Sr2PdZn3Sn4 in P-4m2, tetragonal was studied in r²SCAN, where its unscreened plasma frequency equals 4.78 eV, its √⟨v_F²⟩ equals 7.71 ×10⁵ m/s, its product of electrical resistivity ρ and carrier mean free path λ equals 17.9 ×10⁻¹⁶ Ω m², its ωp,min equals 3.31 eV, its largest principal plasma frequency equals 5.36 eV and its ρ0λ along the best axis equals 14.4 ×10⁻¹⁶ Ω m².

Cr2Sb3 in C2/m, monoclinic was studied in r²SCAN, where its unscreened plasma frequency equals 2.08 eV, its √⟨v_F²⟩ equals 3.31 ×10⁵ m/s, its product of electrical resistivity ρ and carrier mean free path λ equals 40.4 ×10⁻¹⁶ Ω m², its ωp,min equals 0.97 eV, its largest principal plasma frequency equals 3.09 eV and its ρ0λ along the best axis equals 18.6 ×10⁻¹⁶ Ω m².

Within r2SCAN+rVV10, BaBiAs in P21/m is found to have an unscreened plasma frequency of 3.19 eV, a √⟨v_F²⟩ of 5.94 ×10⁵ m/s, a product of electrical resistivity ρ and carrier mean free path λ of 33.9 ×10⁻¹⁶ Ω m², an ωp,min of 0.83 eV, a largest principal plasma frequency of 4.53 eV and a ρ0λ along the best axis of 19.3 ×10⁻¹⁶ Ω m².

Within r2SCAN+rVV10, Rb2Te2Se3 in C2/m, monoclinic is found to have an unscreened plasma frequency of 3.12 eV, a √⟨v_F²⟩ of 6.97 ×10⁵ m/s, a product of electrical resistivity ρ and carrier mean free path λ of 43.9 ×10⁻¹⁶ Ω m², an ωp,min of 0.37 eV, a largest principal plasma frequency of 5.32 eV and a ρ0λ along the best axis of 16.1 ×10⁻¹⁶ Ω m².

Within r²SCAN, Sr2Mg5Al5 in Pmmm is found to have an unscreened plasma frequency of 4.89 eV, a √⟨v_F²⟩ of 7.47 ×10⁵ m/s, a product of electrical resistivity ρ and carrier mean free path λ of 16.4 ×10⁻¹⁶ Ω m², an ωp,min of 4.11 eV, a largest principal plasma frequency of 5.37 eV and a ρ0λ along the best axis of 13.7 ×10⁻¹⁶ Ω m².

Ba2Ni2Sb2N in C2/m, monoclinic was studied in r²SCAN, where its unscreened plasma frequency equals 2.70 eV, its √⟨v_F²⟩ equals 3.55 ×10⁵ m/s, its product of electrical resistivity ρ and carrier mean free path λ equals 26.1 ×10⁻¹⁶ Ω m², its ωp,min equals 1.39 eV, its largest principal plasma frequency equals 3.28 eV and its ρ0λ along the best axis equals 18.4 ×10⁻¹⁶ Ω m².

MgPdAu in Cm, monoclinic was studied in r²SCAN, where its unscreened plasma frequency equals 6.14 eV, its √⟨v_F²⟩ equals 10.0 ×10⁵ m/s, its product of electrical resistivity ρ and carrier mean free path λ equals 13.6 ×10⁻¹⁶ Ω m², its ωp,min equals 4.60 eV, its largest principal plasma frequency equals 7.57 eV and its ρ0λ along the best axis equals 9.36 ×10⁻¹⁶ Ω m².

Within r2SCAN+rVV10, Ba2InBiP in P2_1/m, monoclinic is found to have an unscreened plasma frequency of 2.02 eV, a √⟨v_F²⟩ of 3.43 ×10⁵ m/s, a product of electrical resistivity ρ and carrier mean free path λ of 43.3 ×10⁻¹⁶ Ω m², an ωp,min of 0.58 eV, a largest principal plasma frequency of 2.96 eV and a ρ0λ along the best axis of 20.4 ×10⁻¹⁶ Ω m².

Within r²SCAN, ScRhPdBi in F-43m is found to have an unscreened plasma frequency of 4.79 eV, a √⟨v_F²⟩ of 5.29 ×10⁵ m/s and a product of electrical resistivity ρ and carrier mean free path λ of 11.9 ×10⁻¹⁶ Ω m².

Within r²SCAN, CoIr2Te6 in C2/m, monoclinic is found to have an unscreened plasma frequency of 2.09 eV, a √⟨v_F²⟩ of 3.91 ×10⁵ m/s, a product of electrical resistivity ρ and carrier mean free path λ of 49.0 ×10⁻¹⁶ Ω m², an ωp,min of 1.48 eV, a largest principal plasma frequency of 2.45 eV and a ρ0λ along the best axis of 34.7 ×10⁻¹⁶ Ω m².

Within r²SCAN, CrFe2Pt in P4/mmm, tetragonal is found to have an unscreened plasma frequency of 4.32 eV, a √⟨v_F²⟩ of 5.20 ×10⁵ m/s, a product of electrical resistivity ρ and carrier mean free path λ of 14.6 ×10⁻¹⁶ Ω m², an ωp,min of 4.17 eV, a largest principal plasma frequency of 4.40 eV and a ρ0λ along the best axis of 13.4 ×10⁻¹⁶ Ω m².

Within r²SCAN, NbPd12In3 in P4/mmm is found to have an unscreened plasma frequency of 3.33 eV, a √⟨v_F²⟩ of 4.48 ×10⁵ m/s, a product of electrical resistivity ρ and carrier mean free path λ of 22.5 ×10⁻¹⁶ Ω m², an ωp,min of 2.02 eV, a largest principal plasma frequency of 3.82 eV and a ρ0λ along the best axis of 17.7 ×10⁻¹⁶ Ω m².

Within r²SCAN, Ag6ScF12 in R-3, rhombohedral is found to have an unscreened plasma frequency of 0.41 eV, a √⟨v_F²⟩ of 0.57 ×10⁵ m/s, a product of electrical resistivity ρ and carrier mean free path λ of 179 ×10⁻¹⁶ Ω m², an ωp,min of 0.39 eV, a largest principal plasma frequency of 0.42 eV and a ρ0λ along the best axis of 172 ×10⁻¹⁶ Ω m².

Within r²SCAN, Mg2RhGa in P6_3/mmc, hexagonal is found to have an unscreened plasma frequency of 5.52 eV, a √⟨v_F²⟩ of 5.84 ×10⁵ m/s, a product of electrical resistivity ρ and carrier mean free path λ of 10.7 ×10⁻¹⁶ Ω m², an ωp,min of 4.07 eV, a largest principal plasma frequency of 6.12 eV and a ρ0λ along the best axis of 9.19 ×10⁻¹⁶ Ω m².

Within r²SCAN, Y2Ag3AuAl4 in P-4m2, tetragonal is found to have an unscreened plasma frequency of 5.53 eV, a √⟨v_F²⟩ of 7.17 ×10⁵ m/s, a product of electrical resistivity ρ and carrier mean free path λ of 12.1 ×10⁻¹⁶ Ω m², an ωp,min of 4.99 eV, a largest principal plasma frequency of 5.78 eV and a ρ0λ along the best axis of 10.9 ×10⁻¹⁶ Ω m².

Co6Al5Si in Cmmm was studied in r²SCAN, where its unscreened plasma frequency equals 4.55 eV, its √⟨v_F²⟩ equals 6.33 ×10⁵ m/s, its product of electrical resistivity ρ and carrier mean free path λ equals 15.6 ×10⁻¹⁶ Ω m², its ωp,min equals 3.16 eV, its largest principal plasma frequency equals 5.16 eV and its ρ0λ along the best axis equals 11.7 ×10⁻¹⁶ Ω m².

GdRh3Si2 in P6/mmm was studied in r²SCAN, where its unscreened plasma frequency equals 4.87 eV, its √⟨v_F²⟩ equals 7.76 ×10⁵ m/s, its product of electrical resistivity ρ and carrier mean free path λ equals 17.5 ×10⁻¹⁶ Ω m², its ωp,min equals 2.78 eV, its largest principal plasma frequency equals 7.45 eV and its ρ0λ along the best axis equals 8.12 ×10⁻¹⁶ Ω m².

Within r²SCAN, Co2Pd2Pt in Immm, orthorhombic is found to have an unscreened plasma frequency of 5.71 eV, a √⟨v_F²⟩ of 5.11 ×10⁵ m/s, a product of electrical resistivity ρ and carrier mean free path λ of 9.53 ×10⁻¹⁶ Ω m², an ωp,min of 4.98 eV, a largest principal plasma frequency of 6.75 eV and a ρ0λ along the best axis of 6.65 ×10⁻¹⁶ Ω m².

Sr2PdPt3Bi4 in P-4m2 was studied in r2SCAN+rVV10, where its unscreened plasma frequency equals 3.76 eV, its √⟨v_F²⟩ equals 5.13 ×10⁵ m/s, its product of electrical resistivity ρ and carrier mean free path λ equals 20.5 ×10⁻¹⁶ Ω m², its ωp,min equals 2.42 eV, its largest principal plasma frequency equals 4.27 eV and its ρ0λ along the best axis equals 16.0 ×10⁻¹⁶ Ω m².

Sr2Ag9Zn6 in P6/mmm was studied in r²SCAN, where its unscreened plasma frequency equals 5.25 eV, its √⟨v_F²⟩ equals 8.33 ×10⁵ m/s, its product of electrical resistivity ρ and carrier mean free path λ equals 16.6 ×10⁻¹⁶ Ω m², its ωp,min equals 4.15 eV, its largest principal plasma frequency equals 6.95 eV and its ρ0λ along the best axis equals 10.8 ×10⁻¹⁶ Ω m².

AlB2-type ZrB2 in P6/mmm, hexagonal was studied in r²SCAN, where its unscreened plasma frequency equals 4.56 eV, its √⟨v_F²⟩ equals 9.55 ×10⁵ m/s, its product of electrical resistivity ρ and carrier mean free path λ equals 23.1 ×10⁻¹⁶ Ω m², its ωp,min equals 4.44 eV, its largest principal plasma frequency equals 4.61 eV and its ρ0λ along the best axis equals 22.5 ×10⁻¹⁶ Ω m².

PdGa2Al in Cmcm was studied in r²SCAN, where its unscreened plasma frequency equals 5.81 eV, its √⟨v_F²⟩ equals 9.75 ×10⁵ m/s, its product of electrical resistivity ρ and carrier mean free path λ equals 14.7 ×10⁻¹⁶ Ω m², its ωp,min equals 5.16 eV, its largest principal plasma frequency equals 6.65 eV and its ρ0λ along the best axis equals 11.2 ×10⁻¹⁶ Ω m².

HfRh5Zn4 in P4/mmm, tetragonal was studied in r²SCAN, where its unscreened plasma frequency equals 5.13 eV, its √⟨v_F²⟩ equals 6.34 ×10⁵ m/s, its product of electrical resistivity ρ and carrier mean free path λ equals 12.2 ×10⁻¹⁶ Ω m², its ωp,min equals 4.68 eV, its largest principal plasma frequency equals 5.35 eV and its ρ0λ along the best axis equals 11.2 ×10⁻¹⁶ Ω m².

BaAg6P2 in P4/mmm was studied in r²SCAN, where its unscreened plasma frequency equals 4.03 eV, its √⟨v_F²⟩ equals 7.35 ×10⁵ m/s, its product of electrical resistivity ρ and carrier mean free path λ equals 24.3 ×10⁻¹⁶ Ω m², its ωp,min equals 3.68 eV, its largest principal plasma frequency equals 4.65 eV and its ρ0λ along the best axis equals 20.5 ×10⁻¹⁶ Ω m².